With PBEsol, we obtain for PdHf2H2 (I4/mmm) a density of states within about 0.2 eV of the Fermi energy of 0.632 states/eV per atom, a Drude ħω_p (rms average over x, y and z) of 5.099 eV, an ω_p (basal plane) of 5.219 eV, an unscreened plasma frequency along c of 4.850 eV, an orientationally averaged ρλ figure of merit of 8.683 10⁻¹⁶ Ω m² and a basal-plane ρλ of 8.407 10⁻¹⁶ Ω m².
With HSEsol, we obtain for InZr4MgC2 (P-6m2) a density of states within about 0.2 eV of the Fermi energy of 0.429 states/eV per atom.
With TM, we obtain for SnPd4 (Cmmm) a density of states within about 0.2 eV of the Fermi energy of 0.519 states/eV per atom.
With TM, we obtain for Al2ZnCuBa2 (P-6m2) a density of states within about 0.2 eV of the Fermi energy of 0.992 states/eV per atom.
With r2SCAN, we obtain for Ni3Ca2P4 (P-4m2) a density of states within about 0.2 eV of the Fermi energy of 0.443 states/eV per atom.
With LDA, we obtain for Ti3Sb (Pm-3n) ((001) plane strained biaxially by -1.6%) a density of states within about 0.2 eV of the Fermi energy of 1.711 states/eV per atom.
Calculations on CuAg3Zn4 (P4/mmm) with HISS+SOC yield a density of states within about 0.2 eV of the Fermi energy of 0.207 states/eV per atom.
With LDA, we obtain for VRu2Si (P4/mmm) a density of states within about 0.2 eV of the Fermi energy of 0.704 states/eV per atom and a ⟨v_F⟩ of 3.613 10⁵ m/s.
Calculations on a (110) slab of Mo4W5 (I4/mmm) (13.3 Å slab) with PBEsol yield a density of states within about 0.2 eV of the Fermi energy of 0.669 states/eV per atom.
With HSE06, we obtain for a (110) slab of Pd4Cr (I4/m) (8.6 Å slab) (remark: not the ground state) a density of states within about 0.2 eV of the Fermi energy of 0.534 states/eV per atom, an electron spin polarization in an energy window around E_F of 61.08 % and a largest on-site spin moment of 3.617 μB.
Calculations on PbPt7 (Fm-3m) ((110) plane strained biaxially by -2%) with r2SCAN (remark: doubtful: the average over energy may be far from the value at the Fermi level itself, and can even change the other way) yield a density of states within about 0.2 eV of the Fermi energy of 1.016 states/eV per atom.
Calculations on InGaTa4C2 (P-6m2) (at the lattice parameters of Ta4GaAlC2) with WC yield a density of states within about 0.2 eV of the Fermi energy of 0.385 states/eV per atom.
Calculations on CuNa5N2 (I4/mmm) (-0.5% uniaxial deformation along [001]) with mBEEF yield a density of states within about 0.2 eV of the Fermi energy of 0.305 states/eV per atom, an E(ε) − E(0) of 0.295 meV atom⁻¹ and a stress along the uniaxial loading direction (positive for tension) of -0.529 GPa.
With HSE06, we obtain for PbZn4Au5 (P4/mmm) (at the lattice parameters of Au5Zn4Ge) a density of states within about 0.2 eV of the Fermi energy of 0.229 states/eV per atom.
Calculations on Mo5NbTa4 (P4/mmm) (+0.75% [100]/[001] shear strain) with MVS yield a density of states within about 0.2 eV of the Fermi energy of 0.691 states/eV per atom.
Calculations on V2HfSiC4 (P3m1) with r²SCAN-L yield a density of states within about 0.2 eV of the Fermi energy of 0.647 states/eV per atom.
Calculations on GdHgGa (P63/mmc) (+2% uniaxial strain along [1-100], other dimensions held) with PBEsol yield a density of states within about 0.2 eV of the Fermi energy of 0.642 states/eV per atom, an electron spin polarization in an energy window around E_F of -24.57 %, a largest on-site spin moment of 6.891 μB, an E(ε) − E(0) of 3.801 meV atom⁻¹ and a stress along the uniaxial loading direction (positive for tension) of 2.882 GPa.
With LDA, we obtain for plutonium monoantimonide (Fm-3m) a density of states within about 0.2 eV of the Fermi energy of 4.561 states/eV per atom, a ⟨v_F⟩ of 0.616 10⁵ m/s, an electron spin polarization in an energy window around E_F of 97.51 %, a Hill-averaged shear modulus G_H of 35.49 GPa, a modulus of elasticity (Hill average) of 90.91 GPa and an elastic constant C11 of 198.7 GPa.
Calculations on VS (Pnma) with LAK yield a density of states within about 0.2 eV of the Fermi energy of 0.841 states/eV per atom.
Calculations on Al2CuAg2 (I4/mmm) (at the lattice parameters of Ag2CuIn2) with HISS yield a density of states within about 0.2 eV of the Fermi energy of 0.288 states/eV per atom.
With PBEsol+SOC, we obtain for a (10-11) slab of Ce2O2S (P-3m1) (12.1 Å slab) a density of states within about 0.2 eV of the Fermi energy of 2.311 states/eV per atom, a largest on-site spin moment of 0.914 μB and a largest orbital moment magnitude on any atom of 0.827 μB.
Calculations on a (11-20) slab of Sn2Pd3Mg2 (R3m) (6.7 Å slab) with HSE06 yield a density of states within about 0.2 eV of the Fermi energy of 0.394 states/eV per atom.
With r2SCAN, we obtain for Mn5Ru (Amm2) a density of states within about 0.2 eV of the Fermi energy of 1.197 states/eV per atom.
With rVV10, we obtain for PtAu5 (P-62m) a density of states within about 0.2 eV of the Fermi energy of 0.335 states/eV per atom.